First-principles data

When Ca2MgTeO6 (space group P21/c) is calculated with DFT-r2SCAN, the me* along b is 0.54 m0, the electron mass 17° off the ab-plane normal is 0.62 m0 and the effective mass of electrons at an angle of 17° to the crystallographic a axis is 0.65 m0.

When hexagonal SrZnSn (space group #187) is calculated with DFT-PBEsol, the volume is 28 A^3/atom.